compound & space group & functional & result & expt. \\
\hline
Bi$_2$TeSe$_2$ & R3m, rhombohedral & r2SCAN and r2SCAN+rVV10 & electronic permittivity 18.0; ionic permittivity 43.1; refractive index 4.24; birefringence 0.929; reflectance below the gap 0.383; electronic polarisability 31.4 Å³ per formula unit & - \\
La$_2$B$_8$O$_{15}$ & P2/c, monoclinic & r2SCAN meta-GGA & electronic permittivity 3.41; ionic permittivity 8.49; refractive index 1.85; birefringence 0.008; reflectance below the gap 0.088; electronic polarisability 23.1 Å³ per formula unit & - \\
C$_4$H$_6$BCrF$_5$N$_2$ & C2/c, monoclinic & r2SCAN+rVV10 and HSE06 & electronic permittivity 2.20; ionic permittivity 2.10; refractive index 1.48; birefringence 0.171; reflectance below the gap 0.038; electronic polarisability 13.9 Å³ per formula unit & - \\
Sr$_3$Li$_4$Ge$_2$N$_6$ & C2/m, monoclinic & r2SCAN meta-GGA & electronic permittivity 5.00; ionic permittivity 15.8; refractive index 2.24; birefringence 0.109; reflectance below the gap 0.146; electronic polarisability 26.4 Å³ per formula unit & - \\
copper cadmium fluoride (CuCdF$_4$) & I4/mcm, tetragonal & HSE06 hybrid DFT & electronic permittivity 2.51; refractive index 1.58; birefringence 0.023; reflectance below the gap 0.051; electronic polarisability 5.83 Å³ per formula unit & - \\
Zr$_3$O$_3$N$_2$ & Cm, monoclinic & HSE06 hybrid DFT & electronic permittivity 5.01; refractive index 2.24; birefringence 0.067; reflectance below the gap 0.146; electronic polarisability 15.7 Å³ per formula unit & - \\
L-SbOF & Pnma, orthorhombic & r2SCAN and r2SCAN+rVV10 & electronic permittivity 3.86; ionic permittivity 15.4; refractive index 1.96; birefringence 0.321; reflectance below the gap 0.106; electronic polarisability 5.63 Å³ per formula unit & - \\
calcium cobalt fluoride (CaCo$_2$F$_6$) & P-31m, trigonal & r2SCAN+U and HSE06 & electronic permittivity 2.19; ionic permittivity 3.96; refractive index 1.48; birefringence 0.044; reflectance below the gap 0.038; electronic polarisability 8.01 Å³ per formula unit & - \\
RbYTe$_2$O$_6$ & Pnma, orthorhombic & r2SCAN meta-GGA & electronic permittivity 3.32; ionic permittivity 5.53; refractive index 1.82; birefringence 0.086; reflectance below the gap 0.085; electronic polarisability 18.9 Å³ per formula unit & - \\
vanadium oxide (V$_2$O$_5$) & Fdd2, orthorhombic & HSE06 hybrid DFT & electronic permittivity 2.92; refractive index 1.71; birefringence 0.253; reflectance below the gap 0.069; electronic polarisability 13.1 Å³ per formula unit & V2O5 (Pmmn): electronic permittivity = 4, refractive index = 2.42 \\
barium manganese niobium oxide (Ba$_3$MnNb$_2$O$_9$) & P-3m1, trigonal & HSE06 hybrid DFT & electronic permittivity 4.49; refractive index 2.12; birefringence 0.025; reflectance below the gap 0.129; electronic polarisability 27.1 Å³ per formula unit & - \\
ZnMnCr4Te8 & F-43m & HSE06 hybrid DFT & electronic permittivity 11.5; refractive index 3.38; birefringence 0.000; reflectance below the gap 0.296; electronic polarisability 68.8 Å³ per formula unit & - \\